Simulation summary

Within r2SCAN+rVV10, tetragonal CsLiZnTe₂ [No. 119] is found to have a unit cell volume of 307.1 Å³, a number of atoms in the cell of 10 and a volume per atom of 30.71 Å³.

Within DFT-PBEsol, orthorhombic Ge₂C [No. 20] is found to have a unit cell volume (24 atoms) of 340.8 Å³.

Within DFT-PBE, tetragonal La₂PdNiAl₆ [No. 99] is found to have a unit cell volume of 199.8 Å³ and a number of formula units Z of 1.

tetragonal KNi₂Se₂ [No. 139] was studied in SevenNet-l3i5 (machine-learned potential), where its unit cell volume (Z = 2) equals 204.3 Å³.

tetragonal Mg₃Ni₃Al₂ [No. 123] was studied in DFT-r2SCAN, where its unit cell volume (8 atoms) equals 117.8 Å³ and its volume per atom equals 14.73 Å³.

tetragonal Sn₈GeSi [No. 82] was studied in MACE-MPA-0 (machine-learned potential), where its unit cell volume equals 649.9 Å³, its number of formula units Z equals 2 and its volume per atom equals 32.49 Å³.

triclinic C₁₂H₄₀As₂Mn₃N₈S₈ [No. 2] was studied in r2SCAN+rVV10, where its unit cell volume equals 758.5 Å³ and its number of atoms in the cell equals 73.

Within PET-OMat-S (machine-learned potential), monoclinic BaSnS₂ [No. 14] is found to have a unit cell volume (16 atoms) of 496.0 Å³.

NbV3W2 [P3m1] was studied in DFT-HSE06, where its unit cell volume equals 88.68 Å³ and its number of atoms in the cell equals 6.

Within DFT-PBEsol, trigonal Mn₂HgS₃ [No. 156] is found to have a unit cell volume (Z = 2) of 271.3 Å³ and a volume per atom of 22.61 Å³.

Within SevenNet-0 (machine-learned potential), Ir3Ge7-type Mo₃Sb₇ is found to have a unit cell volume (40 atoms) of 898.1 Å³.

Within EAM (force field), orthorhombic Ag₅Cu [No. 47] is found to have a unit cell volume (6 atoms) of 98.39 Å³ and a volume per atom of 16.40 Å³.

Within DFT-PBEsol, tetragonal AgCdHgBSe₄ [No. 82] is found to have a unit cell volume of 374.5 Å³ and a number of formula units Z of 2.

triclinic KLi₄NbO₅ [No. 2] was studied in MACE-MPA-0 (machine-learned potential), where its unit cell volume (Z = 2) equals 253.6 Å³.

Within r2SCAN+rVV10, WO3 [P4/nmm] is found to have a unit cell volume of 110.6 Å³ and a number of atoms in the cell of 8.

Within DFT-r2SCAN, orthorhombic YAu₂Ga₄ [No. 62] is found to have a unit cell volume (Z = 4) of 516.6 Å³.

Within r2SCAN+rVV10, rhombohedral Cs₄CdSb₂Cl₁₂ [No. 166] is found to have a unit cell volume (hexagonal axes) of 1788 Å³ and a number of atoms in the cell of 57.

cubic Ba₂YFeO₆ [No. 225] was studied in r2SCAN+U, where its unit cell volume (40 atoms) equals 551.6 Å³.

Within DFT-r2SCAN, orthorhombic TaMo₂B₄ [No. 71] is found to have a unit cell volume of 137.1 Å³ and a number of atoms in the cell of 14.

Ba2CuS3 [Immm] was studied in DFT-PBEsol, where its unit cell volume (Z = 2) equals 308.9 Å³.

cubic CuBC₄N₄ [No. 215] was studied in optB88-vdW, where its unit cell volume (10 atoms) equals 159.0 Å³ and its volume per atom equals 15.90 Å³.

Within PBE+D3(BJ), trigonal In₂GaAlSb₄ [No. 156] is found to have a unit cell volume of 257.5 Å³ and a number of formula units Z of 1.

rhombohedral BaNi₄O₈ [No. 166] was studied in r2SCAN+U, where its unit cell volume (hexagonal axes, 39 atoms) equals 532.4 Å³.

Within r2SCAN+rVV10, Zr2CO2 [R-3m] is found to have a unit cell volume (hexagonal axes) of 217.9 Å³, a number of atoms in the cell of 15 and a volume per atom of 14.53 Å³.

Within HSE12, tetragonal Y₄In₂O [No. 139] is found to have a unit cell volume of 352.4 Å³, a number of atoms in the cell of 14 and a volume per atom of 25.17 Å³.

Within DFT-PBEsol, monoclinic ScCr₅ [No. 12] is found to have a unit cell volume of 148.9 Å³ and a number of atoms in the cell of 12.

Within r2SCAN+SOC, TiWAl [Cmcm] is found to have a unit cell volume (12 atoms) of 187.8 Å³ and a volume per atom of 15.65 Å³.

Within DFT-PBEsol, tetragonal Ba₂ZrTiO₆ [No. 123] is found to have a unit cell volume of 135.5 Å³ and a number of formula units Z of 1.

Within DFT (LDA), cubic BaPbMo₂O₆ [No. 225] is found to have a unit cell volume of 496.3 Å³ and a number of formula units Z of 4.

orthorhombic V₅Ni [No. 65] was studied in PET-OMat-S (machine-learned potential), where its unit cell volume equals 155.5 Å³, its number of formula units Z equals 2 and its volume per atom equals 12.96 Å³.

hexagonal K₆AgAuO₂ [No. 187] was studied in AM05, where its unit cell volume equals 316.9 Å³ and its number of atoms in the cell equals 10.

Within DFT-r2SCAN, monoclinic Mg₅Zn₁₂Ga₂ [No. 12] is found to have a unit cell volume of 638.4 Å³ and a number of atoms in the cell of 38.